{"formula": "monoclinic Ga2O3", "case": "Al-for-Ga substitution (AlGa), Wyckoff 4i, x = 0.09, y = 0, z = 0.29, growth conditions giving the defect its lowest formation energy", "xc": "r2SCAN with HSE06 band edges", "formation energy with Fermi level at valence band top (charge 0) [eV]": 0.01}
{"formula": "Ba3As2P4O16", "sg": "C2/c", "case": "Sn-for-As substitution (SnAs), Δμ at the growth limit of lowest defect ΔHf", "xc": "r2SCAN with HSE06 band edges", "remark": "further charges may be stable", "formation energy with Fermi level at valence band top (charge +1) [eV]": -0.35, "formation energy with Fermi level at valence band top (charge 0) [eV]": 1.99, "formation energy with Fermi level at valence band top (charge -1) [eV]": 4.32}